Computed values

Ga$_2$Cu$_2$TeS$_3$ (C2) by DFT (r2SCAN) -> elastic tensor component C$_{44}$ 47.5 GPa, elastic tensor component C$_{55}$ 32.2 GPa, elastic tensor component C$_{66}$ 48.6 GPa, elastic tensor component C$_{15}$ -13.3 GPa, elastic tensor component C$_{25}$ 0.6 GPa, elastic tensor component C$_{35}$ 13.7 GPa
U$_2$CdK$_2$Se$_6$ (C2/m) by r2SCAN+rVV10 -> magnetization M 0.36 μB/atom
AlMo$_5$ (P2/m) by DFT (r2SCAN) -> volume 15.4 Å^3/atom
La4RhGe (P21/m) by DFT (r2SCAN) -> formation energy from the elements -0.63 eV/atom
Sc4Ag2ZnAl (R-3m) by MS-PBEl -> electronic density of states near the Fermi level (within about 0.2 eV) 0.722 states/eV per atom
AlMgIO$_6$ (P-31c) by r2SCAN shifted to the HSE06 gap -> long-wavelength refractive index 1.81, clamped-ion dielectric permittivity ε(∞) 3.27, refractive index n (λ = 589 nm) 1.83, Δn (long-wavelength limit) 0.071, birefringence Δn at 589 nm 0.075, Abbe's number 49
Nb5Si3 (I4/mcm), (101) surface, ending in half a plane of Nb over Si by DFT (r2SCAN) -> electron work function 3.97 eV
ordered Ge$_{0.1}$Si$_{0.9}$ (I-4) by B1WC -> calculated bandgap energy 1.22 eV
monolayer MoSSe (S side down)/Ti(10-11) interface by r2SCAN+rVV10 (remark: the sheet didn't stay whole) -> unrelaxed W$_{sep}$ 3.715 J/m^2, sheet-to-surface distance 1.58 Å, WF of the contact 4.054 eV, sheet-induced vacuum level shift 0.387 eV
V2Ru (P-3m1) by DFT (r2SCAN) -> lowest zone-centre optic mode frequency (negative when imaginary) 208.2 cm⁻¹
LiAu (P4/mmm), 3 + 3 superlattice by vdW-DF2 -> volume 20.6 Å^3/atom
monoclinic Pu4AsBr5 (C2/m, monoclinic) by hybrid DFT (HSE06) -> calculated bandgap energy 0.00 eV
Ag2PbGeF8 (P2/m) by hybrid DFT (HSE06) -> calculated bandgap energy 3.79 eV
AgNiIr$_2$Co$_2$ (Amm2) by SevenNet-0 (machine-learned potential) -> VRH shear modulus G 57.48 GPa, polycrystalline Young's modulus (Hill) 157.2 GPa, ν$_H$ 0.367, polycrystalline longitudinal sound velocity 4.458 km s⁻¹, transverse acoustic velocity v$_T$ in polycrystalline form 2.044 km s⁻¹, θ$_D$ from elastic constants 288.3 K
MnNa$_2$GeO$_4$ (Pc) by r2SCAN+U (remark: without LO-TO splitting) -> highest-frequency Γ mode without LO–TO splitting 757 cm⁻¹
CuPdRhTi (F-43m) by DFT (r2SCAN) -> bare plasma frequency ω$_{pl}$ 3.43 eV, rms Fermi velocity ⟨v_F²⟩^(1/2) 4.06 ×10⁵ m/s, ρ$_0$ × λ 18.3 ×10⁻¹⁶ Ω m²
Mn$_2$LiN$_3$ (Cmc2$_1$) by DFT (r2SCAN) -> largest atom-resolved magnetic moment 2.55 μ_B, saturation magnetization 0.00 T, abs(P(E$_F$)) 0.00 %, energy change from FM to the most stable non-FM ordering -12 meV per magnetic atom
CoCu$_2$SiS$_4$ (I-42m) by DFT (r2SCAN) -> 1D u$_{rms}$(Cu) at 0 K 0.051 Å, 1D u$_{rms}$(Co) at 0 K 0.046 Å, 1D u$_{rms}$(Si) at 0 K 0.047 Å, 1D u$_{rms}$(S) at 0 K 0.048 Å
La3FeInS7 (P63) by r2SCAN shifted to the HSE06 gap -> long-wavelength refractive index 2.36, clamped-ion dielectric permittivity ε(∞) 5.59, refractive index n (λ = 589 nm) 2.45, Δn (long-wavelength limit) 0.021, birefringence Δn at 589 nm 0.034, Abbe's number 20
LaSb (P6$_3$/mmc) by vdW-DF (remark: doubtful: it includes the strain energy of another functional's geometry) -> total-energy difference E − E_Pm-3m -83.44 meV per atom
glassy Sb$_{0.46}$Se$_{0.33}$As$_{0.21}$ by r2SCAN+rVV10 (remark: a learned potential made the glass; its conductivities tend to be high) -> minimum thermal conductivity κ$_{min}$ at 300 K from the Cahill model 0.30 W/mK, Cahill–Pohl κ$_{min}$ in the high-temperature limit 0.30 W/mK, v$_L$ 2.49 km s⁻¹, shear-wave velocity V$_S$ 1.36 km s⁻¹
NiCdCa$_5$Se$_7$ (R3m) by DFT (r2SCAN) -> largest atom-resolved magnetic moment 1.43 μ_B, saturation magnetization 0.00 T, energy change from FM to the most stable non-FM ordering -12 meV per magnetic atom
YLuPAsO8 (I-4m2) by DFT (LDA) -> calculated bandgap energy 4.31 eV
CdCs$_2$I$_3$Br (Immm) by r2SCAN+rVV10 -> formation energy relative to the convex hull 21 meV per atom, cohesive energy of the solid 2.66 eV/atom, ρ$_{calc}$ 4.52 g/cm^3, ΔE$_f$ with SOC -1.403 eV/atom
GaZnPS (R3m), absolute temperature 600 K by DFT (r2SCAN) -> cutoff frequency for 50% of the phonon heat transport 50 cm⁻¹, cutoff frequency for 90% of the phonon heat transport 113 cm⁻¹
Al$_3$W$_2$Y$_4$C$_3$ (C2/c) by DFT (r2SCAN) -> bare plasma frequency ω$_{pl}$ 2.87 eV, rms Fermi velocity ⟨v_F²⟩^(1/2) 3.57 ×10⁵ m/s, ρ$_0$ × λ 22.5 ×10⁻¹⁶ Ω m², ħω_p,min 1.70 eV, Drude plasma energy (maximum over directions) 3.45 eV, product of resistivity and electron mean free path along the most favourable axis 16.2 ×10⁻¹⁶ Ω m²
IrLaCa$_2$Sr (P4/mmm) by DFT (r2SCAN) -> elastic tensor component C$_{11}$ 57.8 GPa, elastic tensor component C$_{12}$ 15.4 GPa, elastic tensor component C$_{13}$ 20.5 GPa, elastic tensor component C$_{33}$ 99.9 GPa, elastic tensor component C$_{44}$ 18.1 GPa, elastic tensor component C$_{66}$ 11.9 GPa
Ag$_2$B$_2$Se$_3$S (C2) by r2SCAN shifted to the HSE06 gap -> index of refraction along a at a wavelength of 589 nm 2.82, refractive index along the b axis at 589 nm 3.00, n(589 nm, E ⊥ ab) 3.03
Sc$_3$GeN (Cmcm) by DFT (r2SCAN) -> Sc 3d electron count per atom (filled states) 1.7, occupied Sc 3d band centre relative to E$_F$ -2.07 eV, Ge 4s electron count per atom (filled states) 1.5, occupied Ge 4s band centre relative to E$_F$ -8.81 eV, Ge 4p electron count per atom (filled states) 3.3, occupied Ge 4p band centre relative to E$_F$ -2.55 eV
NaPbB5O9 (P21/c), Tl on Pb's site by r2SCAN with HSE06 band edges -> (1+/0) charge transition level above the VBM 1.72 eV, (1+/0) charge transition level below the CBM 4.23 eV, (0/1−) charge transition level above the VBM 1.95 eV, (0/1−) charge transition level below the CBM 4.00 eV
wurtzite-stannite CdCu$_2$SiS$_4$, under an applied pressure of 2.5 GPa by DFT (PBEsol) (remark: without LO-TO splitting) -> highest-frequency Γ mode without LO–TO splitting 529 cm⁻¹
Cu$_4$La$_3$P$_4$F$_2$ (I4/mmm) by DFT (r2SCAN) -> V$_{zz}$(Cu) -0.58 ×10²¹ V/m², asymmetry parameter η of the Cu EFG tensor 0.29, magnitude of e²qQ/h at the Cu site 3.08 MHz, highest zero-field quadrupole resonance frequency of the Cu nuclei 1.56 MHz, V$_{zz}$(F) 1.77 ×10²¹ V/m², asymmetry parameter η of the F EFG tensor 0.00